Simulation summary

Crystal; Space group; System; Functional; Result
AsCa2Cs2Sb; P4mm, tetragonal; -; M06-2X; calculated smallest direct gap 3.982 eV
HfO2; Pca21; Sc on Hf's site next to a vacancy of O; DFT (r2SCAN); "transition level above valence band (+2/+1) -0.23 eV; transition level above valence band (+1/0) 3.26 eV; transition level above valence band (0/-1) 3.55 eV; transition level above valence band (-1/-3) 4.72 eV"
La12MgNi6; Im-3, cubic; -; DFT (r2SCAN); "field gradient Vzz (La) -6.61 ×10²¹ V/m²; field gradient's asymmetry (La) 0.26; quadrupole coupling size (La) 32.9 MHz; highest NQR line (La) 7.01 MHz; field gradient Vzz (Mg) 0.00 ×10²¹ V/m²; field gradient Vzz (Ni) 6.71 ×10²¹ V/m²"
AlCaGaPt2; I-4m2, tetragonal; -; DFT (r2SCAN); formation energy -1.0 eV/atom